First-principles data

r²SCAN+rVV10 run on P63/mmc Co(0001) on R-3c InF3(0001) finished: shortest distance across the interface = 2.01 Å, dipole potential step across the interface = -0.747 eV
DFT (PBEsol) run on Ag2FeSnS4 (space group Fmm2), -1% biaxial strain in the (001) plane finished: total magnetic moment per atom = 0.00 μB per atom